| Formula | Symmetry | Case | Method | Remark | Result |
|---|---|---|---|---|---|
| bixbyite In2O3 | Ia-3 | magnesium dopant on an indium site (MgIn) | HSE | the host may rearrange around Mg_In(+1); shallow levels aren't counted | highest stable charge state q_max 1 e |
| molybdenite (MoS2) | P63/mmc | chlorine–oxygen complex (ClS–OS) | HSE | shallow levels aren't counted | highest stable charge state q_max 1 e; lowest stable charge state 0 e |
| α-Al2O3 | R-3c | Ca on Al's site next to F on O's site | HSE | shallow levels aren't counted | highest stable charge state q_max 2 e; lowest stable charge state -2 e |
| β-Si3N4 | - | aluminum dopant on a silicon site (AlSi) | HSE | shallow levels aren't counted | highest stable charge state q_max 0 e; lowest stable charge state -1 e |